Task: estimate the r2SCAN meta-GGA result for La$_3$SbO$_3$ (space group C2/m, #12).
Answer: C$_V$ at 50 K 50.4 J/(mol K), C$_V$ at 100 K 98.7 J/(mol K), C$_V$ at 200 K 142.1 J/(mol K), C$_V$ at 298 K 157.5 J/(mol K), C$_V$ at 600 K 170.1 J/(mol K) and C$_V$ at 1000 K 172.9 J/(mol K)

Experimentally, ZrCl4 (P2/c) has a heat capacity of 119.8 J/(mol K) (single crystal, 298 K).
Task: estimate the r²SCAN+rVV10 result for ZrCl$_4$ (space group P2/c, #13).
Answer: C$_V$ at 50 K 44.5 J/(mol K), C$_V$ at 100 K 77.5 J/(mol K), C$_V$ at 200 K 105.5 J/(mol K), C$_V$ at 298 K 115.0 J/(mol K), C$_V$ at 600 K 122.0 J/(mol K) and C$_V$ at 1000 K 124.0 J/(mol K)

Q: What does r2SCAN meta-GGA give for NaAuF$_4$ (space group I4/mcm, #140)?
A: The C$_V$ at 50 K is 34.2 J/(mol K), the C$_V$ at 100 K is 73.2 J/(mol K), the C$_V$ at 200 K is 111.0 J/(mol K), the C$_V$ at 298 K is 127.2 J/(mol K), the C$_V$ at 600 K is 142.8 J/(mol K) and the C$_V$ at 1000 K is 147.0 J/(mol K).

Q: What does r2SCAN meta-GGA give for Ca2BiZrO6 (space group R3)?
A: The C$_V$ at 50 K is 30 J/(mol K), the C$_V$ at 100 K is 91 J/(mol K), the C$_V$ at 200 K is 173 J/(mol K), the C$_V$ at 298 K is 208 J/(mol K), the C$_V$ at 600 K is 238 J/(mol K) and the C$_V$ at 1000 K is 245 J/(mol K).

Task: estimate the r²SCAN+rVV10 result for CsBaPS$_4$ (space group Pnma, #62).
Answer: C$_V$ at 50 K 63.0 J/(mol K), C$_V$ at 100 K 103.6 J/(mol K), C$_V$ at 200 K 140.0 J/(mol K), C$_V$ at 298 K 155.4 J/(mol K), C$_V$ at 600 K 168.7 J/(mol K) and C$_V$ at 1000 K 172.2 J/(mol K)

Task: estimate the r2SCAN meta-GGA result for K$_2$Ti(IO$_3$)$_6$ (space group R$\bar{3}$, #148).
Answer: C$_V$ at 50 K 135 J/(mol K), C$_V$ at 100 K 275 J/(mol K), C$_V$ at 200 K 440 J/(mol K), C$_V$ at 298 K 526 J/(mol K), C$_V$ at 600 K 624 J/(mol K) and C$_V$ at 1000 K 653 J/(mol K)

Q: What does r²SCAN+rVV10 give for Mg(AsF$_6$)$_2$ (space group P$\bar{1}$, #2)?
A: The C$_V$ at 50 K is 54 J/(mol K), the C$_V$ at 100 K is 122 J/(mol K), the C$_V$ at 200 K is 226 J/(mol K), the C$_V$ at 298 K is 285 J/(mol K), the C$_V$ at 600 K is 345 J/(mol K) and the C$_V$ at 1000 K is 363 J/(mol K).

Q: What does r²SCAN+U give for Cu2NiSnO4 (space group P2/m)?
A: The C$_V$ at 50 K is 32.8 J/(mol K), the C$_V$ at 100 K is 71.2 J/(mol K), the C$_V$ at 200 K is 126.4 J/(mol K), the C$_V$ at 298 K is 156.0 J/(mol K), the C$_V$ at 600 K is 186.4 J/(mol K) and the C$_V$ at 1000 K is 194.4 J/(mol K).

Task: estimate the r2SCAN meta-GGA result for tetragonal LaOF.
Answer: C$_V$ at 50 K 12.0 J/(mol K), C$_V$ at 100 K 33.3 J/(mol K), C$_V$ at 200 K 56.4 J/(mol K), C$_V$ at 298 K 65.1 J/(mol K), C$_V$ at 600 K 72.0 J/(mol K) and C$_V$ at 1000 K 73.8 J/(mol K)

Q: What does r2SCAN meta-GGA give for GdTa$_3$O$_9$ (space group C2/m, #12)?
A: The C$_V$ at 50 K is 39 J/(mol K), the C$_V$ at 100 K is 101 J/(mol K), the C$_V$ at 200 K is 194 J/(mol K), the C$_V$ at 298 K is 244 J/(mol K), the C$_V$ at 600 K is 299 J/(mol K) and the C$_V$ at 1000 K is 315 J/(mol K).

Task: estimate the r²SCAN+rVV10 result for Ba$_2$GaGeN (space group P2$_1$/m, #11).
Answer: C$_V$ at 50 K 49.5 J/(mol K), C$_V$ at 100 K 85.0 J/(mol K), C$_V$ at 200 K 108.5 J/(mol K), C$_V$ at 298 K 116.0 J/(mol K), C$_V$ at 600 K 122.0 J/(mol K) and C$_V$ at 1000 K 124.0 J/(mol K)

Q: What does r2SCAN meta-GGA give for LaCuO$_3$ (space group Pbcm, #57)?
A: The C$_V$ at 50 K is 16.0 J/(mol K), the C$_V$ at 100 K is 43.0 J/(mol K), the C$_V$ at 200 K is 80.0 J/(mol K), the C$_V$ at 298 K is 98.5 J/(mol K), the C$_V$ at 600 K is 117.0 J/(mol K) and the C$_V$ at 1000 K is 122.0 J/(mol K).

Task: estimate the r²SCAN+rVV10 result for BaSb$_2$O$_4$ (space group C2/m, #12).
Answer: C$_V$ at 50 K 41.3 J/(mol K), C$_V$ at 100 K 80.5 J/(mol K), C$_V$ at 200 K 123.2 J/(mol K), C$_V$ at 298 K 144.2 J/(mol K), C$_V$ at 600 K 165.2 J/(mol K) and C$_V$ at 1000 K 170.8 J/(mol K)

Task: estimate the r2SCAN meta-GGA result for YCuIn (space group P$\bar{6}$2m, #189).
Answer: C$_V$ at 50 K 30.0 J/(mol K), C$_V$ at 100 K 57.0 J/(mol K), C$_V$ at 200 K 69.6 J/(mol K), C$_V$ at 298 K 72.3 J/(mol K), C$_V$ at 600 K 74.1 J/(mol K) and C$_V$ at 1000 K 74.7 J/(mol K)

Task: estimate the r²SCAN+rVV10 result for ThSnI6 (space group P-31c).
Answer: C$_V$ at 50 K 140.0 J/(mol K), C$_V$ at 100 K 179.2 J/(mol K), C$_V$ at 200 K 193.6 J/(mol K), C$_V$ at 298 K 196.8 J/(mol K), C$_V$ at 600 K 199.2 J/(mol K) and C$_V$ at 1000 K 199.2 J/(mol K)

Task: estimate the r²SCAN+rVV10 result for Ag$_3$NbTe$_4$ (space group P$\bar{4}$3m, #215).
Answer: C$_V$ at 50 K 93.6 J/(mol K), C$_V$ at 100 K 152.8 J/(mol K), C$_V$ at 200 K 184.8 J/(mol K), C$_V$ at 298 K 192.8 J/(mol K), C$_V$ at 600 K 197.6 J/(mol K) and C$_V$ at 1000 K 199.2 J/(mol K)